First-principles data

We ran r2SCAN, quasi-harmonic to first order, at constant pressure, with the electrons' part, if any on Ir6La4O19 [#197] and found that its constant-pressure heat capacity Cp at 300 K computed with the r2SCAN functional is 571 J/(mol K). When ScGe3 [Cmcm] is calculated with r2SCAN, quasi-harmonic to first order, at constant pressure, with the electrons' part, if any, the constant-pressure heat capacity Cp at 300 K computed with the r2SCAN functional is 97.6 J/(mol K).